DFT results

With r2SCAN+rVV10, we obtain for Cd2Cs2Po2S (C2/m) an energy above hull (E_hull) of 4 meV per atom, a cohesive energy of the solid of 2.64 eV per atom, a volumetric mass density of 5.81 g/cm^3 and a formation energy with SOC of -0.850 eV per atom. With r2SCAN, we obtain for rhombohedral F3Sc (R-3c) an energy above hull (E_hull) of 0.0 meV per atom, a cohesive energy of the solid of 5.92 eV per atom and a volumetric mass density of 2.66 g/cm^3. Experimentally, it has a density of 2.62 g/cm³. Experimentally, F3Sc (Pm-3m) has a cohesive energy of 5.86 eV per atom (heats of formation).